First-principles data

V₃HfSSe₇ in Cm, monoclinic
functional: r2SCAN+rVV10
unit-cell volume (24 atoms): 511.9 Å³

ScNi2 in Fd-3m
functional: vdW-DF2
unit-cell volume (Z = 8): 350.6 Å³

VAlF₅ in Immm, orthorhombic
functional: DFT-PBEsol
unit-cell volume (Z = 2): 167.4 Å³

TiMo₂ in Fd-3m, cubic
functional: DFT-PBEsol
unit-cell volume: 394.3 Å³
number of formula units Z: 8
volume per atom: 16.43 Å³